At the r2SCAN+rVV10 level, triclinic SbNOF6 in No. 2 shows a unit-cell volume (18 atoms) of 244.3 Å³ and a volume per atom of 13.57 Å³.
At the r²SCAN level, tetragonal Zn3S2Se in No. 115 shows a cell volume of 246.7 Å³, a number of formula units Z of 2 and a volume per atom of 20.56 Å³.
According to r²SCAN, trigonal Ag2NaTa3O9 in No. 164 has a conventional cell volume of 185.3 Å³ and a number of atoms in the cell of 15.
At the MACE-MPA-0 (machine-learned potential) level, tetragonal CaRuIrSi2 in No. 119 shows a unit cell volume of 170.7 Å³ and a number of formula units Z of 2.
At the r²SCAN level, tetragonal Ni7Be3Zn2 in No. 123 shows a volume of the unit cell of 118.9 Å³, a number of formula units Z of 1 and a volume per atom of 9.910 Å³.
According to r²SCAN, orthorhombic Lu7Ni2Te2 in No. 44 has a unit-cell volume of 535.5 Å³ and a number of formula units Z of 2.
According to r2SCAN+D4, orthorhombic HfZr2Ir3Sb3 in No. 44 has a unit cell volume (18 atoms) of 375.8 Å³ and a volume per atom of 20.88 Å³.
According to rev-vdW-DF2, tetragonal CuCd2AlS4 in No. 82 has a volume of the unit cell (Z = 2) of 353.4 Å³.
According to r2SCAN+D3(BJ), AsOF in Pna21 has a unit cell volume (Z = 4) of 200.4 Å³.
According to r2SCAN-L, tetragonal Cu2CdGeTe4 in No. 121 has a cell volume V of 463.9 Å³ and a number of atoms in the cell of 16.
At the r²SCAN level, rhombohedral Li3AgF6 in No. 146 shows a cell volume (hexagonal axes, Z = 3) of 312.3 Å³.
At the MACE-MPA-0 (machine-learned potential) level, TaWCrC in P-6m2 shows a conventional cell volume of 214.0 Å³ and a number of formula units Z of 4.
According to r²SCAN, orthorhombic Ge2N3H in No. 36 has a volume of the unit cell of 277.4 Å³ and a number of formula units Z of 4.
At the GGA-PBEsol level, alpha-cristobalite SiO2 in P41212 shows a unit-cell volume (Z = 4) of 178.3 Å³.
At the GGA-PBE level, RhSbAs in P213 shows a volume of the unit cell of 241.7 Å³, a number of atoms in the cell of 12 and a volume per atom of 20.14 Å³.
At the r²SCAN level, orthorhombic CoGa3Si2O10 in No. 18 shows a unit cell volume of 361.3 Å³ and a number of formula units Z of 2.
According to r2SCAN+rVV10, monoclinic Zr3O5(O2) in No. 11 has a unit cell volume of 228.8 Å³ and a number of atoms in the cell of 20.
At the r2SCAN+rVV10 level, rhombohedral NaBa2O in No. 166 shows a conventional cell volume (hexagonal axes) of 827.5 Å³, a number of atoms in the cell of 24 and a volume per atom of 34.48 Å³.
At the r2SCAN+rVV10 level, CrO(SO4) in C2/c shows a volume of the unit cell (28 atoms) of 315.0 Å³ and a volume per atom of 11.25 Å³.
At the r²SCAN level, tetragonal MgSb2 in No. 98 shows a cell volume (Z = 4) of 375.4 Å³.
At the r²SCAN level, NaErO2 in R-3m shows a unit cell volume (hexagonal axes) of 160.4 Å³ and a number of formula units Z of 3.
According to GGA-PBEsol, chalcopyrite silver aluminium selenide has a unit cell volume of 385.3 Å³ and a number of atoms in the cell of 16.
According to r2SCAN+SOC, BaCuAs2 in R-3m has a unit cell volume (hexagonal axes, Z = 3) of 285.2 Å³.
According to GGA-PBEsol, ZrTi4MoN6 in P3m1 has a unit cell volume (Z = 1) of 117.4 Å³.
At the GGA-PBEsol level, tetragonal Nb4W5 in No. 139 shows a unit cell volume (18 atoms) of 294.8 Å³.
According to GFN1-xTB (tight binding), monoclinic Sn2Si3Ge in No. 4 has a conventional cell volume of 247.8 Å³, a number of formula units Z of 2 and a volume per atom of 20.65 Å³.
According to rigid-ion Morse (force field), monoclinic Sn3SiO8 in No. 3 has a conventional cell volume of 131.2 Å³ and a number of formula units Z of 1.
According to r2SCAN+rVV10, tetragonal BaGa2Te4 in No. 125 has a conventional cell volume (14 atoms) of 485.7 Å³ and a volume per atom of 34.69 Å³.
At the r²SCAN level, BaBiTeO6 in P312 shows a cell volume V (Z = 1) of 154.3 Å³ and a volume per atom of 17.15 Å³.
According to GGA-PBEsol, tetragonal Pt3Ga in No. 140 has a unit cell volume (16 atoms) of 235.9 Å³ and a volume per atom of 14.74 Å³.
At the LDA level, tetragonal Ti3Fe2Cu in No. 123 shows a conventional cell volume (6 atoms) of 75.22 Å³.
At the MACE-MPA-0 (machine-learned potential) level, rhombohedral PbIn in No. 166 shows a unit cell volume (hexagonal axes, Z = 3) of 178.6 Å³.